rhombohedral BiFeO3 in R3c, -1% biaxial strain in the (0001) plane; HSE06; wavenumber of the lowest-lying optical phonon at the Brillouin zone centre (negative if imaginary) 80.67 cm-1
NbNiSe3 in P21/m; r2SCAN+rVV10; σ_abs/V for a small spherical nanoparticle in water at λ = 400–700 nm 16 μm²/μm³; σ_abs/V for a small spherical nanoparticle in water at λ = 700–1350 nm 6.9 μm²/μm³
HfPbGe2O8 in C2/m; GGA-PBEsol; wavenumber of the lowest-lying optical phonon at the Brillouin zone centre (negative if imaginary) 67.10 cm-1
Ba2V3O9 in P21; HSE06; formation energy -2.84 eV per atom
CdNa₂Ge₂Se₆ in Cc, #9; vdW-DF3-opt2; lattice parameter a 7.549 Å; b-axis lattice constant 13.267 Å; c-axis lattice parameter 12.143 Å; β 98.25 °
NbPN₃ in Amm2, #38; r²SCAN; σ_abs/V for a small spherical nanoparticle in water at λ = 400–700 nm 8.6 μm²/μm³; σ_abs/V for a small spherical nanoparticle in water at λ = 700–1350 nm 3.9 μm²/μm³
NiTe₂(0001) (P-3m1) grown on AlGaAs₂(112) (P-4m2) [zincblende (110)]; r2SCAN+rVV10; smallest cross-interface atomic separation 2.71 Å; interface dipole 0.02 eV
chromium hafnium fluoride (CrHfF₆) in I4/mmm, #139; HSE06; calculated min. direct gap 3.98 eV; calculated electronic band gap E_g with SOC included 3.89 eV